Within r2SCAN+rVV10, cesium calcium tin telluride (Cs2CaSnTe4) (I-42m) is found to have a cell volume V (16 atoms) of 648.0 Å³. Within SevenNet-l3i5 (machine-learned potential), SnGe2S2O4 (P1) is found to have a conventional cell volume (9 atoms) of 169.8 Å³. Sc8Ru4Rh3 (Pm-3m) was studied in PBE, where its conventional cell volume equals 264.1 Å³ and its number of atoms in the cell equals 15. Within PET-MAD-S 1.6 (machine-learned potential), L12 Pt3Al is found to have a unit cell volume (4 atoms) of 59.20 Å³. Within LDA, Ga3Al2Bi5 (C2) is found to have a unit cell volume of 613.3 Å³, a number of formula units Z of 2 and a volume per atom of 30.67 Å³. C5H5NS3 (P-1) was studied in rVV10, where its unit-cell volume equals 342.5 Å³ and its number of atoms in the cell equals 28. nickel manganese fluoride (NiMnF8) (P2/c) was studied in r2SCAN+rVV10, where its unit-cell volume (Z = 2) equals 215.2 Å³. Within rev-vdW-DF2, Al4S2Se3Te (Pm) is found to have a unit cell volume of 226.5 Å³ and a number of atoms in the cell of 10. Within PET-OMAD-S (machine-learned potential), silver silicide (Ag2Si) (P4/nmm) is found to have a unit cell volume (Z = 2) of 100.5 Å³ and a volume per atom of 16.75 Å³. Within r²SCAN, ZnIn2Al2O7 (R3m) is found to have a unit cell volume (hexagonal axes, 36 atoms) of 397.8 Å³ and a volume per atom of 11.05 Å³. GePtO4 (I41md) was studied in r2SCAN-L, where its unit cell volume equals 247.7 Å³ and its number of formula units Z equals 4. InCrO3 (Pnma) was studied in r2SCAN+rVV10, where its conventional cell volume equals 208.2 Å³ and its number of formula units Z equals 4.